Simulation summary

compound, space group, theory, result
La2Pd3AuP4, "P-4m2, #115", r²SCAN, imaginary part of the interband dielectric function at 0.5 eV 44; imaginary part of the interband dielectric function at 0.75 eV 38; imaginary part of the interband dielectric function at 1 eV 30; imaginary part of the interband dielectric function at 1.25 eV 21; imaginary part of the interband dielectric function at 1.5 eV 13; imaginary part of the interband dielectric function at 2 eV 13
Ti2O, "Pnnm, #58", r²SCAN, imaginary part of the interband dielectric function at 3 eV 16; imaginary part of the interband dielectric function at 5 eV 6.6
TaNi2, "I4/mmm, #139", r²SCAN, imaginary part of the interband dielectric function at 0.5 eV 4.7; imaginary part of the interband dielectric function at 0.75 eV 17; imaginary part of the interband dielectric function at 1 eV 11; imaginary part of the interband dielectric function at 1.25 eV 11; imaginary part of the interband dielectric function at 1.5 eV 14; imaginary part of the interband dielectric function at 2 eV 21
BaLa2Si6, P6/mmm, r²SCAN, imaginary part of the interband dielectric function at 0.5 eV 79; imaginary part of the interband dielectric function at 0.75 eV 46; imaginary part of the interband dielectric function at 1 eV 39; imaginary part of the interband dielectric function at 1.25 eV 31; imaginary part of the interband dielectric function at 1.5 eV 20; imaginary part of the interband dielectric function at 2 eV 10
Y4Ni2SnGe4, "C2/m, #12", r²SCAN, imaginary part of the interband dielectric function at 3 eV 15; imaginary part of the interband dielectric function at 5 eV 8.5
D023-ZrGa3, "I4/mmm, #139", r²SCAN, imaginary part of the interband dielectric function at 0.5 eV 27; imaginary part of the interband dielectric function at 0.75 eV 19; imaginary part of the interband dielectric function at 1 eV 26; imaginary part of the interband dielectric function at 1.25 eV 27; imaginary part of the interband dielectric function at 1.5 eV 27; imaginary part of the interband dielectric function at 2 eV 36
CaY2In, "P4/mmm, #123", r²SCAN, imaginary part of the interband dielectric function at 3 eV 7.3; imaginary part of the interband dielectric function at 5 eV 8.6
Ta5W4Mo, P4/mmm, r²SCAN, imaginary part of the interband dielectric function at 3 eV 17; imaginary part of the interband dielectric function at 5 eV 21
SmMgPt, "P-62m, #189", r²SCAN, imaginary part of the interband dielectric function at 0.5 eV 72; imaginary part of the interband dielectric function at 0.75 eV 51; imaginary part of the interband dielectric function at 1 eV 42; imaginary part of the interband dielectric function at 1.25 eV 26; imaginary part of the interband dielectric function at 1.5 eV 16; imaginary part of the interband dielectric function at 2 eV 20
PdPt9Sn2, "P4/mmm, #123", r²SCAN, imaginary part of the interband dielectric function at 3 eV 16; imaginary part of the interband dielectric function at 5 eV 6.4
YAg3Pd4O12, "Im-3, #204", r²SCAN, imaginary part of the interband dielectric function at 3 eV 11; imaginary part of the interband dielectric function at 5 eV 3.3
Pd6GeSb2, "P-62m, #189", r²SCAN, imaginary part of the interband dielectric function at 0.5 eV 31; imaginary part of the interband dielectric function at 0.75 eV 45; imaginary part of the interband dielectric function at 1 eV 31; imaginary part of the interband dielectric function at 1.25 eV 23; imaginary part of the interband dielectric function at 1.5 eV 22; imaginary part of the interband dielectric function at 2 eV 26
Ca2Co2Rh3B4, "Fmmm, #69", r²SCAN, imaginary part of the interband dielectric function at 3 eV 11; imaginary part of the interband dielectric function at 5 eV 6.2
ordered Ag3In0.5Ga0.5, "P4/mmm, #123", r²SCAN, imaginary part of the interband dielectric function at 3 eV 5.4; imaginary part of the interband dielectric function at 5 eV 3.8
AgZn2GaAl, "P21/m, #11", r²SCAN, imaginary part of the interband dielectric function at 0.5 eV 89; imaginary part of the interband dielectric function at 0.75 eV 58; imaginary part of the interband dielectric function at 1 eV 46; imaginary part of the interband dielectric function at 1.25 eV 43; imaginary part of the interband dielectric function at 1.5 eV 40; imaginary part of the interband dielectric function at 2 eV 32
GdYbCd2, "Fm-3m, #225", r²SCAN, imaginary part of the interband dielectric function at 3 eV 8.4; imaginary part of the interband dielectric function at 5 eV 4.7
Ti2MoRh, "P4/mmm, #123", r²SCAN, imaginary part of the interband dielectric function at 0.5 eV 74; imaginary part of the interband dielectric function at 0.75 eV 62; imaginary part of the interband dielectric function at 1 eV 51; imaginary part of the interband dielectric function at 1.25 eV 42; imaginary part of the interband dielectric function at 1.5 eV 36; imaginary part of the interband dielectric function at 2 eV 27
YRuSi3, "I4mm, #107", r²SCAN, imaginary part of the interband dielectric function at 3 eV 15; imaginary part of the interband dielectric function at 5 eV 11
Pd6In2Bi, P-62m, r²SCAN, imaginary part of the interband dielectric function at 3 eV 8.9; imaginary part of the interband dielectric function at 5 eV 6.3
ScPt2Au, "I4/mmm, #139", r²SCAN, imaginary part of the interband dielectric function at 0.5 eV 2.8; imaginary part of the interband dielectric function at 0.75 eV 4.6; imaginary part of the interband dielectric function at 1 eV 13; imaginary part of the interband dielectric function at 1.25 eV 22; imaginary part of the interband dielectric function at 1.5 eV 27; imaginary part of the interband dielectric function at 2 eV 28
MgZn2-type EuMg2, -, r²SCAN, imaginary part of the interband dielectric function at 3 eV 6.9; imaginary part of the interband dielectric function at 5 eV 2.8
Sc3Ni2Al, "Fd-3m, #227", r²SCAN, imaginary part of the interband dielectric function at 0.5 eV 74; imaginary part of the interband dielectric function at 0.75 eV 47; imaginary part of the interband dielectric function at 1 eV 39; imaginary part of the interband dielectric function at 1.25 eV 32; imaginary part of the interband dielectric function at 1.5 eV 33; imaginary part of the interband dielectric function at 2 eV 20
ZrPdCuAl, "F-43m, #216", r²SCAN, imaginary part of the interband dielectric function at 0.5 eV 5.7; imaginary part of the interband dielectric function at 0.75 eV 36; imaginary part of the interband dielectric function at 1 eV 36; imaginary part of the interband dielectric function at 1.25 eV 29; imaginary part of the interband dielectric function at 1.5 eV 24; imaginary part of the interband dielectric function at 2 eV 12
Mn2Co4GaAl, P4/mmm, r²SCAN, imaginary part of the interband dielectric function at 3 eV 33; imaginary part of the interband dielectric function at 5 eV 6.6